DFT results

Sr2RhAu (P21/m) was studied in r2SCAN meta-GGA, where its electric field gradient Vzz at Rh equals 5.45 ×10²¹ V/m².

Within r2SCAN meta-GGA, BaYGa (No. 129) is found to have an electric field gradient Vzz at Ga of 4.97 ×10²¹ V/m², an electric field gradient asymmetry η at the gallium nucleus of 0.00, an abs(CQ) for Ga of 20.6 MHz and a Ga NQR frequency ν_NQR (highest line) of 10.3 MHz.

Within r²SCAN+U, CuMgO2 (No. 141) is found to have an electric field gradient Vzz at Cu of -16.7 ×10²¹ V/m², an electric field gradient asymmetry η at the copper nucleus of 0.00, an abs(CQ) for Cu of 89.1 MHz, a Cu NQR frequency ν_NQR (highest line) of 44.5 MHz, an electric field gradient Vzz at Mg of 1.94 ×10²¹ V/m² and an electric field gradient asymmetry η at the magnesium nucleus of 0.00.

LaTaSi3 (P63/mmc) was studied in r2SCAN meta-GGA, where its electric field gradient Vzz at La equals 0.94 ×10²¹ V/m², its electric field gradient asymmetry η at the lanthanum nucleus equals 0.00, its abs(CQ) for La equals 4.70 MHz, its La NQR frequency ν_NQR (highest line) equals 1.01 MHz, its electric field gradient Vzz at Ta equals -17.6 ×10²¹ V/m² and its electric field gradient asymmetry η at the tantalum nucleus equals 0.00.

Within r²SCAN+U+rVV10, KCu2TcCl8 (P-1) is found to have an electric field gradient Vzz at K of -1.94 ×10²¹ V/m², an electric field gradient asymmetry η at the potassium nucleus of 0.20, an abs(CQ) for K of 2.82 MHz, a K NQR frequency ν_NQR (highest line) of 1.42 MHz, an electric field gradient Vzz at Cu of -6.74 ×10²¹ V/m² and an electric field gradient asymmetry η at the copper nucleus of 0.50.

Within r²SCAN+rVV10, C14H8AgN5 (No. 15) is found to have an electric field gradient Vzz at Ag of -19.1 ×10²¹ V/m² and an electric field gradient asymmetry η at the silver nucleus of 0.51.

FrLuTe4 (No. 125) was studied in r²SCAN+rVV10, where its electric field gradient Vzz at Fr equals -17.5 ×10²¹ V/m², its electric field gradient asymmetry η at the francium nucleus equals 0.00, its electric field gradient Vzz at Lu equals 5.04 ×10²¹ V/m², its electric field gradient asymmetry η at the lutetium nucleus equals 0.00, its abs(CQ) for Lu equals 426 MHz and its Lu NQR frequency ν_NQR (highest line) equals 91.2 MHz.

Within r²SCAN+rVV10, C16H16N2O5S (P-1) is found to have an electric field gradient Vzz at S of 4.99 ×10²¹ V/m², an electric field gradient asymmetry η at the sulfur nucleus of 0.19, an abs(CQ) for S of 8.38 MHz and a S NQR frequency ν_NQR (highest line) of 4.22 MHz.

Hf4Zr2Ga3N3 (No. 15) was studied in r2SCAN meta-GGA, where its electric field gradient Vzz at Zr equals 2.36 ×10²¹ V/m², its electric field gradient asymmetry η at the zirconium nucleus equals 0.30, its abs(CQ) for Zr equals 10.1 MHz and its Zr NQR frequency ν_NQR (highest line) equals 2.96 MHz.

Within r2SCAN meta-GGA, Ca8Ag2Sn (No. 12) is found to have an electric field gradient Vzz at Ag of 3.41 ×10²¹ V/m², an electric field gradient asymmetry η at the silver nucleus of 0.07, an electric field gradient Vzz at Sn of 9.25 ×10²¹ V/m² and an electric field gradient asymmetry η at the tin nucleus of 0.49.

Within r2SCAN meta-GGA, pyrite iridium oxide is found to have an electric field gradient Vzz at O of -10.1 ×10²¹ V/m², an electric field gradient asymmetry η at the oxygen nucleus of 0.00, an abs(CQ) for O of 6.27 MHz and an O NQR frequency ν_NQR (highest line) of 1.88 MHz.

Within r2SCAN meta-GGA, zirconium monoboride (No. 62) is found to have an electric field gradient Vzz at Zr of 7.29 ×10²¹ V/m², an electric field gradient asymmetry η at the zirconium nucleus of 0.40, an abs(CQ) for Zr of 31.0 MHz, a Zr NQR frequency ν_NQR (highest line) of 9.04 MHz, an electric field gradient Vzz at B of -0.33 ×10²¹ V/m² and an electric field gradient asymmetry η at the boron nucleus of 0.36.

Ag5Bi (No. 65) was studied in r2SCAN meta-GGA, where its electric field gradient Vzz at Bi equals 11.9 ×10²¹ V/m², its electric field gradient asymmetry η at the bismuth nucleus equals 0.02, its abs(CQ) for Bi equals 121 MHz and its Bi NQR frequency ν_NQR (highest line) equals 20.2 MHz.

RbMgMnCl5 (No. 15) was studied in r²SCAN+U+rVV10, where its electric field gradient Vzz at Rb equals 4.11 ×10²¹ V/m², its electric field gradient asymmetry η at the rubidium nucleus equals 0.44, its abs(CQ) for Rb equals 13.3 MHz, its Rb NQR frequency ν_NQR (highest line) equals 6.84 MHz, its electric field gradient Vzz at Mg equals -1.37 ×10²¹ V/m² and its electric field gradient asymmetry η at the magnesium nucleus equals 0.62.

Within r²SCAN+U+rVV10, LiVCl4 (P-1) is found to have an electric field gradient Vzz at Li of 0.072 ×10²¹ V/m², an electric field gradient asymmetry η at the lithium nucleus of 0.42, an abs(CQ) for Li of 0.070 MHz, a Li NQR frequency ν_NQR (highest line) of 0.036 MHz, an electric field gradient Vzz at V of -6.63 ×10²¹ V/m² and an electric field gradient asymmetry η at the vanadium nucleus of 0.93.

Within r²SCAN+rVV10, La2Ru2I (No. 194) is found to have an electric field gradient Vzz at La of -1.09 ×10²¹ V/m², an electric field gradient asymmetry η at the lanthanum nucleus of 0.00, an abs(CQ) for La of 5.43 MHz, a La NQR frequency ν_NQR (highest line) of 1.16 MHz, an electric field gradient Vzz at Ru of 5.05 ×10²¹ V/m² and an electric field gradient asymmetry η at the ruthenium nucleus of 0.00.

NaSr2CrF8 (No. 14) was studied in r²SCAN+U, where its electric field gradient Vzz at Na equals -1.03 ×10²¹ V/m², its electric field gradient asymmetry η at the sodium nucleus equals 0.30, its abs(CQ) for Na equals 2.60 MHz, its Na NQR frequency ν_NQR (highest line) equals 1.32 MHz, its electric field gradient Vzz at Cr equals 1.24 ×10²¹ V/m² and its electric field gradient asymmetry η at the chromium nucleus equals 0.91.

Ag6SnTe4 (No. 42) was studied in r²SCAN+rVV10, where its electric field gradient Vzz at Sn equals 3.36 ×10²¹ V/m².

Within r2SCAN meta-GGA, LaCeAg2O2Se2 (No. 99) is found to have an electric field gradient Vzz at O of -0.48 ×10²¹ V/m², an electric field gradient asymmetry η at the oxygen nucleus of 0.00, an abs(CQ) for O of 0.295 MHz and an O NQR frequency ν_NQR (highest line) of 0.089 MHz.

Within r2SCAN meta-GGA, NaCoIO6 (No. 149) is found to have an electric field gradient Vzz at O of -13.5 ×10²¹ V/m², an electric field gradient asymmetry η at the oxygen nucleus of 0.86, an abs(CQ) for O of 8.33 MHz and an O NQR frequency ν_NQR (highest line) of 2.25 MHz.

Within r²SCAN+rVV10, MgHF3 (No. 11) is found to have an electric field gradient Vzz at Mg of 1.10 ×10²¹ V/m², an electric field gradient asymmetry η at the magnesium nucleus of 0.43, an abs(CQ) for Mg of 5.29 MHz, a Mg NQR frequency ν_NQR (highest line) of 1.53 MHz, an electric field gradient Vzz at H of 1.79 ×10²¹ V/m² and an electric field gradient asymmetry η at the hydrogen nucleus of 0.03.

Within r2SCAN meta-GGA, Y4ZrZn5 (P4/mmm) is found to have an electric field gradient Vzz at Zr of 4.79 ×10²¹ V/m², an electric field gradient asymmetry η at the zirconium nucleus of 0.00, an abs(CQ) for Zr of 20.4 MHz and a Zr NQR frequency ν_NQR (highest line) of 6.12 MHz.

Sr2Ag4AuZn3 (No. 115) was studied in r2SCAN meta-GGA, where its electric field gradient Vzz at Sr equals 0.48 ×10²¹ V/m², its electric field gradient asymmetry η at the strontium nucleus equals 0.20, its abs(CQ) for Sr equals 3.58 MHz and its Sr NQR frequency ν_NQR (highest line) equals 0.594 MHz.

Within r2SCAN meta-GGA, FeCo2GaN (No. 123) is found to have an electric field gradient Vzz at Ga of 1.20 ×10²¹ V/m², an electric field gradient asymmetry η at the gallium nucleus of 0.00, an abs(CQ) for Ga of 4.94 MHz, a Ga NQR frequency ν_NQR (highest line) of 2.47 MHz, an electric field gradient Vzz at N of 0.14 ×10²¹ V/m² and an electric field gradient asymmetry η at the nitrogen nucleus of 0.00.